Al2Ga3SiSb4 [C2, monoclinic] was studied in r2SCAN, where its unit cell volume (20 atoms) equals 551.4 Å³. Within r2SCAN, OsRuNbEr [F-43m, cubic] is found to have a volume of the conventional unit cell (Z = 4) of 273.8 Å³. C12H16Cl2AuN4O2 [P-1] was studied in rVV10, where its unit cell volume (37 atoms) equals 371.1 Å³ and its volume per atom equals 10.03 Å³. PtTe2 [P-3m1, trigonal] was studied in r2SCAN, where its unit cell volume (Z = 1) equals 78.09 Å³. Within r2SCAN, ordered Mg0.2Cd0.8Se [I-4, tetragonal] is found to have a volume of the unit cell (20 atoms) of 565.9 Å³. Within optB88-vdW, Bi2Sc3Se [Immm, orthorhombic] is found to have a volume of the conventional unit cell (12 atoms) of 301.0 Å³. Within PBE, Al4PtLaSi2 [P4/mmm, tetragonal] is found to have a unit cell volume of 149.0 Å³, a number of atoms in the cell of 8 and a volume per atom of 18.62 Å³. InAuBaSb [Cmcm, orthorhombic] was studied in r²SCAN+rVV10, where its cell volume V (16 atoms) equals 462.1 Å³. TaIr2In [Fm-3m] was studied in MACE-MPA-0 (machine-learned potential), where its volume of the conventional unit cell (16 atoms) equals 266.3 Å³ and its volume per atom equals 16.65 Å³. Within PBE, Sn2Si2GeC3 [R3m, rhombohedral] is found to have a volume of the conventional unit cell (hexagonal axes) of 382.4 Å³ and a number of atoms in the cell of 24. CdScCeH7 [C2/m, monoclinic] was studied in r²SCAN+rVV10, where its cell volume (40 atoms) equals 396.8 Å³. Cd2MgCa6 [Immm, orthorhombic] was studied in r2SCAN, where its cell volume V (Z = 4) equals 1252 Å³.